Simulation summary

According to DFT (r2SCAN), Sc<sub>2</sub>Zr<sub>5</sub>GeSe<sub>14</sub> in P-1 has a signed distance to the hull of all other phases (positive above) of 30 meV atom⁻¹.